Simulation summary

AlS (R3m), temperature: 476 / Boltzmann equation in r²SCAN+D4 / r2SCAN BTE lattice thermal conductivity at 476 K, averaged over x, y and z: 23.44 W/mK / lattice thermal conductivity along the least conductive direction at 476 K (BTE, r2SCAN): 1.41 W/mK / κ_L,max/κ_L,min at 476 K (r2SCAN, BTE): 24.51 / average phonon linewidth-to-frequency ratio at 476 K from the Boltzmann transport equation with r2SCAN: 1.04 % / fraction of the phonon thermal conductivity carried by interband tunneling at 476 K (r2SCAN BTE): 0.28 %